Calculated properties

cubic ReO₃, under an applied pressure of 15 GPa by SevenNet-0 (machine-learned potential) → frequency of the lowest Γ-point optical mode (negative values denote imaginary frequencies) 96.78 cm^-1
calcite CaCO₃ (No. 167) by PBEsol → frequency of the lowest Γ-point optical mode (negative values denote imaginary frequencies) 98.26 cm^-1, orientation-averaged phonon thermal conductivity at 300 K 3.031 W/mK, κL (⊥ c, 300 K) 3.006 W/mK, κL along the c axis at 300 K 3.082 W/mK, mean κ_lat of the monoisotopic crystal at T = 300 K 3.041 W/mK; vs lab value: thermal conductivity = 4.64 W/(m K) (calcite), thermal conductivity = 3.473 W/(m K) (calcite, in the basal plane, 273 K), thermal conductivity = 5.52 W/(m K) (along c, 273 K)
NaPb3 (Pm-3m) by PBE+D3(BJ) → frequency of the lowest Γ-point optical mode (negative values denote imaginary frequencies) 52.09 cm^-1
MoZrTiN₃ (No. 107) by SevenNet-0 (machine-learned potential) → frequency of the lowest Γ-point optical mode (negative values denote imaginary frequencies) 54.34 cm^-1
BaLi₅ (No. 191) by PBEsol → frequency of the lowest Γ-point optical mode (negative values denote imaginary frequencies) 66.80 cm^-1, phonon contribution to the basal-plane electrical resistivity at 300 K 78.09 micro-ohm cm, phonon-limited resistivity along the c axis at 300 K 30.09 micro-ohm cm, electron mean free path (EMFP) at 300 K 3.939 nm
MgGa₂GeN₄ (No. 82) by PBEsol → frequency of the lowest Γ-point optical mode (negative values denote imaginary frequencies) 199.8 cm^-1, average electronic part of the relative permittivity 5.579, orientation-averaged phonon thermal conductivity at 300 K 75.32 W/mK, κL (⊥ c, 300 K) 75.42 W/mK, κL along the c axis at 300 K 75.11 W/mK, mean κ_lat of the monoisotopic crystal at T = 300 K 81.97 W/mK
WMoSi (No. 216), constrained to the WRuSi lattice by PBEsol → frequency of the lowest Γ-point optical mode (negative values denote imaginary frequencies) 215.7 cm^-1
cubic LiI, (001) in-plane biaxial strain of -0.75% by PBEsol → frequency of the lowest Γ-point optical mode (negative values denote imaginary frequencies) 149.7 cm^-1